First-principles data

MoP2O8 (space group P-3m1, no. 164) by r2SCAN+rVV10 → formation energy relative to the convex hull 85 meV/atom, cohesive energy 5.39 eV per atom, ρ 3.68 g cm⁻³
SnInCdBr5 (space group C2/c, no. 15) by r2SCAN+rVV10 → formation energy relative to the convex hull 89 meV/atom, cohesive energy 2.66 eV per atom, ρ 4.41 g cm⁻³, energy of formation including the spin-orbit interaction -0.799 eV per atom
hexagonal perovskite WCr2Ba3O9 by r2SCAN+U → formation energy relative to the convex hull 0.0 meV/atom, ρ 7.07 g cm⁻³
NH4F (space group P6_3mc, no. 186) by r2SCAN+rVV10 → formation energy relative to the convex hull 11 meV/atom, cohesive energy 3.46 eV per atom, ρ 1.02 g cm⁻³ [observed: density 1.015 g/cm³ (solid, 298 K)]
CuLa2AsS5 (space group Cmc2_1, no. 36) by r2SCAN meta-GGA → formation energy relative to the convex hull 109 meV/atom, cohesive energy 4.69 eV per atom, ρ 4.79 g cm⁻³
SnAgNaBr6 (space group P312, no. 149) by r2SCAN+rVV10 → formation energy relative to the convex hull 37 meV/atom, cohesive energy 2.74 eV per atom, ρ 4.51 g cm⁻³, energy of formation including the spin-orbit interaction -0.883 eV per atom
SrSe3 (space group P-42_1m, no. 113) by r2SCAN+rVV10 → formation energy relative to the convex hull 32 meV/atom, cohesive energy 3.67 eV per atom, ρ 5.26 g cm⁻³
Ba6As3P (space group P21/c) by r2SCAN+rVV10 → formation energy relative to the convex hull 61 meV/atom, cohesive energy 3.88 eV per atom, ρ 4.49 g cm⁻³
C32H40N2S2 (space group P-1, no. 2) by r2SCAN+rVV10 → formation energy relative to the convex hull 115 meV/atom, cohesive energy 4.76 eV per atom, ρ 1.30 g cm⁻³
ZrIn2F11 (space group Ibam, no. 72) by r2SCAN meta-GGA → formation energy relative to the convex hull 81 meV/atom, cohesive energy 4.41 eV per atom, ρ 4.46 g cm⁻³
AgB2PO6 (space group C2/c) by r2SCAN+rVV10 → formation energy relative to the convex hull 105 meV/atom, cohesive energy 5.75 eV per atom, ρ 3.83 g cm⁻³
VCr2ScO6 (space group R3, no. 146) by r2SCAN+U → formation energy relative to the convex hull 32 meV/atom, ρ 4.78 g cm⁻³
Sr5BaO6 (space group C2/m, no. 12) by r2SCAN meta-GGA → formation energy relative to the convex hull 16 meV/atom, cohesive energy 5.26 eV per atom, ρ 5.20 g cm⁻³
Co2NiSiO4 (space group Cm, no. 8) by r2SCAN+U → formation energy relative to the convex hull 286 meV/atom, ρ 4.94 g cm⁻³
Zr7O8N4 (space group P-1) by r2SCAN meta-GGA → formation energy relative to the convex hull 18 meV/atom, cohesive energy 7.32 eV per atom, ρ 5.84 g cm⁻³
ZnCd3F8 (space group Pm-3m, no. 221) by r2SCAN meta-GGA → formation energy relative to the convex hull 51 meV/atom, cohesive energy 3.44 eV per atom, ρ 6.21 g cm⁻³
GaCuI4 (space group I-4, no. 82) by r2SCAN+rVV10 → formation energy relative to the convex hull 0.0 meV/atom, cohesive energy 2.62 eV per atom, ρ 5.04 g cm⁻³, energy of formation including the spin-orbit interaction -0.440 eV per atom
SrCa2MgF8 (space group P2/m) by r2SCAN meta-GGA → formation energy relative to the convex hull 81 meV/atom, cohesive energy 5.29 eV per atom, ρ 3.58 g cm⁻³
MgH2F4 (space group Fddd, no. 70) by r2SCAN meta-GGA → formation energy relative to the convex hull 44 meV/atom, cohesive energy 3.95 eV per atom, ρ 2.94 g cm⁻³
Mo3SrBa4O12 (space group Immm, no. 71) by r2SCAN+U → formation energy relative to the convex hull 53 meV/atom, ρ 6.30 g cm⁻³
K2Ca3I8 (space group C2/m) by r2SCAN+rVV10 → formation energy relative to the convex hull 30 meV/atom, cohesive energy 3.33 eV per atom, ρ 3.50 g cm⁻³, energy of formation including the spin-orbit interaction -1.762 eV per atom
USc3Rb4Te8 (space group R-3m, no. 166) by r2SCAN+rVV10 → formation energy relative to the convex hull 13 meV/atom, cohesive energy 4.03 eV per atom, ρ 5.14 g cm⁻³, energy of formation including the spin-orbit interaction -1.390 eV per atom
TcC3O3Cl (space group I-43m, no. 217) by r2SCAN+rVV10 → formation energy relative to the convex hull 131 meV/atom, cohesive energy 5.86 eV per atom, ρ 2.79 g cm⁻³
Pb3Fe2P4O16 (space group P2_1/c, no. 14) by r2SCAN+U → formation energy relative to the convex hull 0.0 meV/atom, ρ 5.39 g cm⁻³, energy of formation including the spin-orbit interaction -2.161 eV per atom